Compound	Symmetry	Theory	Result
Ge1 S1 Sc4 Se2	#10	r²SCAN	unscreened free-carrier plasma energy ħω_p 3.94 eV; smallest principal Drude plasma energy ħω_p 3.34 eV; lowest-energy plasmon 18.14 eV; solar absorptance αs (opaque) 57 %; visible light transmission (VLT) through a 10 nm film 43 %; bandwidth of hyperbolic dispersion 0.00 eV
Ga1 Ge3 La2	#69	r²SCAN	unscreened free-carrier plasma energy ħω_p 3.82 eV; smallest principal Drude plasma energy ħω_p 3.33 eV; lowest-energy plasmon 13.45 eV; localized surface plasmon resonance quality factor −ε1/ε2 at 633 nm 0.40; solar absorptance αs (opaque) 40 %; visible light transmission (VLT) through a 10 nm film 29 %
Ag8 Au3 Pd1	#10	r²SCAN	unscreened free-carrier plasma energy ħω_p 7.26 eV; smallest principal Drude plasma energy ħω_p 6.85 eV; localized surface plasmon resonance quality factor −ε1/ε2 at 633 nm 2.2; solar absorptance αs (opaque) 19 %; visible light transmission (VLT) through a 10 nm film 48 %; bandwidth of hyperbolic dispersion 0.00 eV
In3 Mg1 Pt2 Sr2	#8	r²SCAN	unscreened free-carrier plasma energy ħω_p 3.82 eV; smallest principal Drude plasma energy ħω_p 3.08 eV; lowest-energy plasmon 11.43 eV; localized surface plasmon resonance quality factor −ε1/ε2 at 633 nm 0.18; solar absorptance αs (opaque) 42 %; visible light transmission (VLT) through a 10 nm film 32 %
Al2 Y2 Zn15	#166	r²SCAN	unscreened free-carrier plasma energy ħω_p 4.31 eV; smallest principal Drude plasma energy ħω_p 4.05 eV; lowest-energy plasmon 13.04 eV; solar absorptance αs (opaque) 35 %; visible light transmission (VLT) through a 10 nm film 10 %; bandwidth of hyperbolic dispersion 0.00 eV
Nb2RhCu	P4/mmm	r²SCAN	unscreened free-carrier plasma energy ħω_p 6.33 eV; lowest-energy plasmon 14.36 eV; localized surface plasmon resonance quality factor −ε1/ε2 at 633 nm 0.74; solar absorptance αs (opaque) 31 %; visible light transmission (VLT) through a 10 nm film 22 %; bandwidth of hyperbolic dispersion 0.00 eV
Pt2 Sr1 Y1 Zn2	#164	r²SCAN	unscreened free-carrier plasma energy ħω_p 4.82 eV; smallest principal Drude plasma energy ħω_p 3.07 eV; lowest-energy plasmon 11.97 eV; localized surface plasmon resonance quality factor −ε1/ε2 at 633 nm 0.46; solar absorptance αs (opaque) 41 %; visible light transmission (VLT) through a 10 nm film 36 %
Ba1 In12 Ir6	#166	r²SCAN	unscreened free-carrier plasma energy ħω_p 3.29 eV; smallest principal Drude plasma energy ħω_p 3.05 eV; lowest-energy plasmon 12.79 eV; localized surface plasmon resonance quality factor −ε1/ε2 at 633 nm 0.02; solar absorptance αs (opaque) 44 %; visible light transmission (VLT) through a 10 nm film 27 %
Ca2Au3Ge2	C2/m	r²SCAN	unscreened free-carrier plasma energy ħω_p 3.55 eV; smallest principal Drude plasma energy ħω_p 2.76 eV; lowest-energy plasmon 12.59 eV; localized surface plasmon resonance quality factor −ε1/ε2 at 633 nm 0.14; solar absorptance αs (opaque) 43 %; visible light transmission (VLT) through a 10 nm film 26 %
Al5 Co1 Rh4	#123	r²SCAN	unscreened free-carrier plasma energy ħω_p 4.29 eV; smallest principal Drude plasma energy ħω_p 3.71 eV; lowest-energy plasmon 20.05 eV; solar absorptance αs (opaque) 47 %; visible light transmission (VLT) through a 10 nm film 32 %; bandwidth of hyperbolic dispersion 0.00 eV
ErPt3Al5	Pnma	r²SCAN	unscreened free-carrier plasma energy ħω_p 3.99 eV; smallest principal Drude plasma energy ħω_p 2.77 eV; lowest-energy plasmon 17.66 eV; localized surface plasmon resonance quality factor −ε1/ε2 at 633 nm 0.57; solar absorptance αs (opaque) 37 %; visible light transmission (VLT) through a 10 nm film 35 %
Ba2Au3Zn4Sn	P-4m2	r²SCAN	unscreened free-carrier plasma energy ħω_p 3.81 eV; smallest principal Drude plasma energy ħω_p 2.31 eV; lowest-energy plasmon 10.26 eV; localized surface plasmon resonance quality factor −ε1/ε2 at 633 nm 0.48; solar absorptance αs (opaque) 35 %; visible light transmission (VLT) through a 10 nm film 24 %
F1 P5 Y6	#12	r²SCAN	unscreened free-carrier plasma energy ħω_p 3.59 eV; lowest-energy plasmon 16.09 eV; solar absorptance αs (opaque) 63 %; visible light transmission (VLT) through a 10 nm film 53 %; bandwidth of hyperbolic dispersion 0.00 eV; average imaginary part of the interband relative permittivity (800–2500 nm) 5.3
Ga3 Ge1 La2	#187	r²SCAN	unscreened free-carrier plasma energy ħω_p 4.01 eV; smallest principal Drude plasma energy ħω_p 3.16 eV; lowest-energy plasmon 13.28 eV; solar absorptance αs (opaque) 48 %; visible light transmission (VLT) through a 10 nm film 27 %; bandwidth of hyperbolic dispersion 0.00 eV
Pd2 Pr1 Si1	#62	r²SCAN	unscreened free-carrier plasma energy ħω_p 2.38 eV; smallest principal Drude plasma energy ħω_p 1.71 eV; lowest-energy plasmon 13.87 eV; localized surface plasmon resonance quality factor −ε1/ε2 at 633 nm 0.02; solar absorptance αs (opaque) 46 %; visible light transmission (VLT) through a 10 nm film 25 %
Ni2MnGa	I4/mmm	r²SCAN	unscreened free-carrier plasma energy ħω_p 6.76 eV; smallest principal Drude plasma energy ħω_p 6.11 eV; lowest-energy plasmon 15.21 eV; solar absorptance αs (opaque) 40 %; visible light transmission (VLT) through a 10 nm film 29 %; bandwidth of hyperbolic dispersion 0.00 eV